Computed values

compound	symmetry	functional	result
monoclinic K2MnF5·H2O	P2_1/m	r2SCAN+U	K root mean square displacement (1D RMSD) at 298 K 0.159 Å; Mn root mean square displacement (1D RMSD) at 298 K 0.116 Å; O root mean square displacement (1D RMSD) at 298 K 0.180 Å; H root mean square displacement (1D RMSD) at 298 K 0.201 Å; F root mean square displacement (1D RMSD) at 298 K 0.174 Å
monoclinic copper(II) orthovanadate	P2_1/c	r²SCAN	Cu root mean square displacement (1D RMSD) at 298 K 0.087 Å; V root mean square displacement (1D RMSD) at 298 K 0.073 Å; O root mean square displacement (1D RMSD) at 298 K 0.095 Å
hexagonal rubidium zinc fluoride	P6_3/mmc	r²SCAN	Rb root mean square displacement (1D RMSD) at 298 K 0.112 Å; Zn root mean square displacement (1D RMSD) at 298 K 0.084 Å; F root mean square displacement (1D RMSD) at 298 K 0.115 Å
rhombohedral Sc3S2	R-3m	r²SCAN	Sc root mean square displacement (1D RMSD) at 298 K 0.086 Å; S root mean square displacement (1D RMSD) at 298 K 0.077 Å
cubic TlPdF3	Pm-3m	r²SCAN	Tl root mean square displacement (1D RMSD) at 298 K 0.167 Å; Pd root mean square displacement (1D RMSD) at 298 K 0.081 Å; F root mean square displacement (1D RMSD) at 298 K 0.166 Å
Nd3RuO7	Amm2	r²SCAN	Nd root mean square displacement (1D RMSD) at 298 K 0.088 Å; Ru root mean square displacement (1D RMSD) at 298 K 0.069 Å; O root mean square displacement (1D RMSD) at 298 K 0.103 Å
monoclinic BaSr5S6	C2/m	r2SCAN+rVV10	Ba root mean square displacement (1D RMSD) at 298 K 0.091 Å; Sr root mean square displacement (1D RMSD) at 298 K 0.093 Å; S root mean square displacement (1D RMSD) at 298 K 0.095 Å
trigonal NiSnTeO6	P-31c	r2SCAN+U	Ni root mean square displacement (1D RMSD) at 298 K 0.062 Å; Sn root mean square displacement (1D RMSD) at 298 K 0.053 Å; Te root mean square displacement (1D RMSD) at 298 K 0.048 Å; O root mean square displacement (1D RMSD) at 298 K 0.069 Å
MgGeP2	I-42d	r²SCAN	Mg root mean square displacement (1D RMSD) at 298 K 0.108 Å; Ge root mean square displacement (1D RMSD) at 298 K 0.086 Å; P root mean square displacement (1D RMSD) at 298 K 0.092 Å
orthorhombic ordered Mg0.5Zn0.5Te	Pmn2_1	r2SCAN+rVV10	Mg root mean square displacement (1D RMSD) at 298 K 0.142 Å; Zn root mean square displacement (1D RMSD) at 298 K 0.136 Å; Te root mean square displacement (1D RMSD) at 298 K 0.124 Å
cubic Pb7SnTe8	Fm-3m	r2SCAN+rVV10	Pb root mean square displacement (1D RMSD) at 298 K 0.136 Å; Sn root mean square displacement (1D RMSD) at 298 K 0.151 Å; Te root mean square displacement (1D RMSD) at 298 K 0.108 Å
tetragonal SrAuSi3	I4mm	r²SCAN	Sr root mean square displacement (1D RMSD) at 298 K 0.093 Å; Au root mean square displacement (1D RMSD) at 298 K 0.083 Å; Si root mean square displacement (1D RMSD) at 298 K 0.091 Å
trigonal AgZnGaF6	P-31c	r²SCAN	Ag root mean square displacement (1D RMSD) at 298 K 0.130 Å; Zn root mean square displacement (1D RMSD) at 298 K 0.121 Å; Ga root mean square displacement (1D RMSD) at 298 K 0.111 Å; F root mean square displacement (1D RMSD) at 298 K 0.140 Å
Li4Ca(BO3)2	Pnnm	r²SCAN	Li root mean square displacement (1D RMSD) at 298 K 0.115 Å; Ca root mean square displacement (1D RMSD) at 298 K 0.084 Å; B root mean square displacement (1D RMSD) at 298 K 0.081 Å; O root mean square displacement (1D RMSD) at 298 K 0.093 Å
monoclinic Ag2CdP2S6	C2/c	r2SCAN+rVV10	Ag root mean square displacement (1D RMSD) at 298 K 0.196 Å; Cd root mean square displacement (1D RMSD) at 298 K 0.133 Å; P root mean square displacement (1D RMSD) at 298 K 0.103 Å; S root mean square displacement (1D RMSD) at 298 K 0.119 Å
pyrochlore cadmium pyroantimonate	-	r²SCAN	Cd root mean square displacement (1D RMSD) at 298 K 0.085 Å; Sb root mean square displacement (1D RMSD) at 298 K 0.051 Å; O root mean square displacement (1D RMSD) at 298 K 0.079 Å
AgCuCrF6	C2/c	r2SCAN+U	Ag root mean square displacement (1D RMSD) at 298 K 0.128 Å; Cu root mean square displacement (1D RMSD) at 298 K 0.118 Å; Cr root mean square displacement (1D RMSD) at 298 K 0.109 Å; F root mean square displacement (1D RMSD) at 298 K 0.143 Å
orthorhombic NbCoB2	Pnma	r²SCAN	Nb root mean square displacement (1D RMSD) at 298 K 0.050 Å; Co root mean square displacement (1D RMSD) at 298 K 0.057 Å; B root mean square displacement (1D RMSD) at 298 K 0.062 Å
Ca3Ga2N4	C2/m	r²SCAN	Ca root mean square displacement (1D RMSD) at 298 K 0.075 Å; Ga root mean square displacement (1D RMSD) at 298 K 0.068 Å; N root mean square displacement (1D RMSD) at 298 K 0.074 Å
chalcopyrite Ga0.5Al0.5As	I-42d	r²SCAN	Ga root mean square displacement (1D RMSD) at 298 K 0.091 Å; Al root mean square displacement (1D RMSD) at 298 K 0.090 Å; As root mean square displacement (1D RMSD) at 298 K 0.084 Å
tetragonal Fe5SiB2	I4/mcm	r²SCAN	Fe root mean square displacement (1D RMSD) at 298 K 0.062 Å; Si root mean square displacement (1D RMSD) at 298 K 0.061 Å; B root mean square displacement (1D RMSD) at 298 K 0.068 Å
rhombohedral CaMn(BO3)2	R-3	r2SCAN+U	Ca root mean square displacement (1D RMSD) at 298 K 0.080 Å; Mn root mean square displacement (1D RMSD) at 298 K 0.057 Å; B root mean square displacement (1D RMSD) at 298 K 0.068 Å; O root mean square displacement (1D RMSD) at 298 K 0.077 Å
monoclinic SrVO2(PO4)	P2_1/c	r²SCAN	Sr root mean square displacement (1D RMSD) at 298 K 0.094 Å; V root mean square displacement (1D RMSD) at 298 K 0.076 Å; P root mean square displacement (1D RMSD) at 298 K 0.078 Å; O root mean square displacement (1D RMSD) at 298 K 0.100 Å
Ti2Ni2InSb	I-42d	r²SCAN	Ti root mean square displacement (1D RMSD) at 298 K 0.069 Å; Ni root mean square displacement (1D RMSD) at 298 K 0.068 Å; In root mean square displacement (1D RMSD) at 298 K 0.069 Å; Sb root mean square displacement (1D RMSD) at 298 K 0.065 Å